DFT results

At the r2SCANh level, Bi11Sc12TaO48 (C2, no. 5) shows a calculated band gap of 2.6 eV.
According to hybrid DFT (HSE06), a disordered solid solution of Bi2Fe0.5Al3.5O9 (Pbam, no. 55) has a calculated band gap of 4.0 eV.